MACE-MPA-0 (machine-learned potential) gives PbBiAsO5 (P-1) a cell volume V (Z = 2) of 276.8 Å³.
CHGNet 0.3.0 (machine-learned potential) predicts that Zr₂Nb₃C₂N₃ (No. 160) has a cell volume V (hexagonal axes) of 352.4 Å³ and a number of atoms in the cell of 30.